With GGA-PBE, we obtain for N2TaW (#156) a unit cell volume of 49.80 Å³, a number of formula units Z of 1 and a volume per atom of 12.45 Å³.
With GGA-PBEsol, we obtain for Al3As4Ga (#6) a unit cell volume of 183.0 Å³ and a number of formula units Z of 1.
With r2SCAN meta-GGA, we obtain for AcNaSe2Sr2Te2 (#10) a unit cell volume of 271.0 Å³, a number of formula units Z of 1 and a volume per atom of 33.87 Å³.
Calculations on HfMo (#74) with r2SCAN meta-GGA yield a unit cell volume (8 atoms) of 147.3 Å³.
With r2SCAN meta-GGA, we obtain for H6IrLaSrTe (#10) a unit cell volume of 148.2 Å³, a number of atoms in the cell of 10 and a volume per atom of 14.82 Å³.
Calculations on Sn3Te2Br2 (R-3m) with r²SCAN+rVV10 yield a unit cell volume (hexagonal axes, Z = 3) of 686.5 Å³.
Calculations on AsFeO6Y (#131) with r²SCAN+U+rVV10 yield a unit cell volume (18 atoms) of 208.1 Å³.
Calculations on IrMgO6Sr2 (#87) with r2SCAN meta-GGA yield a unit cell volume of 245.4 Å³, a number of atoms in the cell of 20 and a volume per atom of 12.27 Å³.
With r2SCAN meta-GGA, we obtain for Br4HK5 (#166) a unit cell volume (hexagonal axes) of 1009 Å³, a number of formula units Z of 3 and a volume per atom of 33.62 Å³.
Calculations on IrRh2Zn (#119) with HISS yield a unit cell volume of 107.7 Å³ and a number of formula units Z of 2.
With PET-OMat-S (machine-learned potential), we obtain for NiRhV2 (#63) a unit cell volume (Z = 4) of 205.9 Å³.
With GGA-PBEsol, we obtain for ZrSiC2 (Pm) a unit cell volume of 235.7 Å³ and a number of atoms in the cell of 20.
With PBE+D3(BJ), we obtain for BiSbTe3 (#8) a unit cell volume of 977.3 Å³ and a number of atoms in the cell of 30.
Calculations on WNbRe2Te8 (Imm2) with r²SCAN+rVV10 yield a unit cell volume (Z = 2) of 626.0 Å³.
With GGA-PBE, we obtain for MgZn (#194) a unit cell volume of 218.7 Å³ and a number of formula units Z of 6.
With HSE06 hybrid DFT, we obtain for Hg2PbSeTe3Zn (#25) a unit cell volume (Z = 1) of 276.0 Å³.
With r2SCAN meta-GGA, we obtain for CsMoP2Se7 (#5) a unit cell volume (22 atoms) of 684.2 Å³.
Calculations on Mg3O7Ti2 (#36) with GGA-PBEsol yield a unit cell volume of 482.2 Å³, a number of atoms in the cell of 48 and a volume per atom of 10.04 Å³.
Calculations on Ag5Mg2Pt13 (#160) with r2SCAN meta-GGA yield a unit cell volume (hexagonal axes, Z = 3) of 937.8 Å³.
With HSE06 hybrid DFT, we obtain for Zr2Co2Ni (Immm) (remark: doubtful: it relaxed to a cell whose proportions differ from the given one's by over 8%) a unit cell volume of 150.0 Å³ and a number of atoms in the cell of 10.
With r²SCAN+D3(BJ), we obtain for Be2H6Ru (#225) a unit cell volume of 215.7 Å³ and a number of formula units Z of 4.
With r2SCAN meta-GGA, we obtain for NTi2V2 (#123) a unit cell volume (Z = 1) of 65.77 Å³.
Calculations on Ba3Pb4Se2Te5 (#139) with r²SCAN+rVV10 yield a unit cell volume of 1012 Å³ and a number of formula units Z of 2.
Calculations on purple plague (AuAl2) (Fm-3m) with PET-OMat-S (machine-learned potential) yield a unit cell volume of 221.5 Å³ and a number of formula units Z of 4.